DFT results

Crystal  Space group  Method  Mean ε2 of the transitions between bands from 800 to 2500 nm  Mean absorption of a small sphere in water from 700 to 1350 nm [μm² per μm³]  Mean absorption of a small sphere in water from 400 to 700 nm [μm² per μm³]
NbSe5  Cmcm  r²SCAN  20.7  5.6  16.6